Calculations on Na2ThSnSe4 [P2/m] with r²SCAN+rVV10 yield a splitting of the top two valence bands of 1.25 eV.

Calculations on Er4YAl15 [R-3m] with r2SCAN yield an unscreened Drude plasma energy of 3.96 eV, a minimum unscreened plasma energy over polarizations of 3.85 eV, a lowest plasmon energy ħω_pl of 15.20 eV, a Q_LSP (−ε′/ε″) at 633 nm of 0.03, a solar-weighted absorptance of an optically thick sample of 37 % and a light transmittance τ_v of a 10 nm layer of 14 %.

Calculations on VSb3(PO4)6 [R3] with HSE06 yield a magnitude of the largest V magnetic moment within atomic spheres of 1.56 μ_B.

With r2SCAN, we obtain for Ba2Zn7In [P-4m2] a mean atomic volume of 22.8 Å^3/atom.